First-principles data

## BaSrMnCu2As2O2 in I4mm
r²SCAN results
unit-cell volume (Z = 2): 310.5 Å³

## La2AuCu in Fm-3m
r²SCAN+SOC results
volume of the unit cell: 410.2 Å³
number of atoms in the cell: 16

## orthorhombic VRh in Pmma, no. 51
r²SCAN+SOC results
conventional cell volume (Z = 6): 160.8 Å³

## monoclinic CrVS4 in P2/m, no. 10
PBE+D3(BJ) results
volume of the unit cell (6 atoms): 96.44 Å³

## trigonal InGaNAs in P3m1, no. 156
BEEF-vdW results
volume of the unit cell (Z = 3): 241.0 Å³

## tetragonal GaAl2SbAs2 in I-4m2, no. 119
r²SCAN+D3(BJ) results
unit cell volume (Z = 2): 295.6 Å³
volume per atom: 24.63 Å³

## NbRu2Al in P4/mmm
SevenNet-0 (machine-learned potential) results
unit cell volume (4 atoms): 59.20 Å³
volume per atom: 14.80 Å³

## orthorhombic Pb3S2Se in Immm, no. 71
r²SCAN results
volume of the unit cell: 331.1 Å³
number of atoms in the cell: 12
volume per atom: 27.59 Å³

## tetragonal BaMn2Sb2 in I4/mmm, no. 139
PBE0 results
unit cell volume (10 atoms): 289.0 Å³

## C6H14N4O4Te2 in P-1
r²SCAN+D3(BJ) results
volume of the conventional unit cell (30 atoms): 349.5 Å³

## monoclinic PbTi2O6 in C2/m, no. 12
r²SCAN+U results
volume of the conventional unit cell: 217.8 Å³
number of atoms in the cell: 18

## hexagonal Zr3FeGa3Ge2 in P-62m, no. 189
r²SCAN results
volume of the unit cell: 152.5 Å³
number of atoms in the cell: 9

## AlTe in R3m
r²SCAN+rVV10 results
cell volume (hexagonal axes): 375.5 Å³
number of atoms in the cell: 12

## tetragonal Rb2CrBr4 in I4/mmm, no. 139
r²SCAN+U results
unit cell volume (14 atoms): 539.1 Å³

## orthorhombic Ga3Al2AsSb4 in Imm2, no. 44
r²SCAN-L results
unit-cell volume (20 atoms): 557.5 Å³
volume per atom: 27.88 Å³

## tetragonal Fe4Co3 in I4/mmm, no. 139
GGA-PBEsol results
cell volume V (Z = 2): 154.3 Å³

## aluminum antimonide
TM results
cell volume V: 231.9 Å³
number of formula units Z: 4
volume per atom: 28.98 Å³

## LiCu2Zn in Fm-3m
LDA results
unit cell volume (Z = 4): 184.4 Å³
volume per atom: 11.52 Å³

## tetragonal VRe7 in P4/mmm, no. 123
HSE12 results
conventional cell volume: 115.0 Å³
number of atoms in the cell: 8

## A15 Nb3Pt in Pm-3n
LDA results
unit cell volume: 131.9 Å³
number of formula units Z: 2
volume per atom: 16.48 Å³

## tetragonal bismuth oxytelluride in I4/mmm, no. 139
SevenNet-0 (machine-learned potential) results
cell volume V (Z = 2): 207.6 Å³

## cubic CsBa2Tl in Fm-3m, no. 225
r²SCAN results
cell volume V (Z = 4): 704.6 Å³

## rhombohedral La3O3Se in R-3, no. 148
r²SCAN+rVV10 results
unit cell volume (hexagonal axes): 911.4 Å³
number of atoms in the cell: 42

## m-hafnia
r²SCAN results
cell volume (12 atoms): 136.6 Å³

## orthorhombic Ca2FeNbO6 in Amm2, no. 38
GGA-PBE results
volume of the conventional unit cell: 245.3 Å³
number of formula units Z: 2

## V2Ni7Ge in C2/m
r²SCAN results
conventional cell volume (20 atoms): 222.2 Å³

## orthorhombic ZrVW in Imma, no. 74
GGA-PBEsol results
volume of the conventional unit cell (12 atoms): 203.9 Å³

## rhombohedral Lu2ZnTiO6 in R-3, no. 148
MS-B86bl results
unit cell volume (hexagonal axes): 360.2 Å³
number of atoms in the cell: 30

## rhombohedral Sc2In2N in R-3m, no. 166
r²SCAN results
unit cell volume (hexagonal axes): 284.8 Å³
number of atoms in the cell: 15

## InF3 in R-3c
MACE-MPA-0 (machine-learned potential) results
volume of the conventional unit cell (hexagonal axes): 390.8 Å³
number of formula units Z: 6
volume per atom: 16.28 Å³

## InGaY2N4 in R3m
r²SCAN results
conventional cell volume (hexagonal axes): 380.5 Å³
number of formula units Z: 3

## orthorhombic SrRhSi2 in Cmcm, no. 63
r²SCAN results
cell volume (Z = 4): 319.7 Å³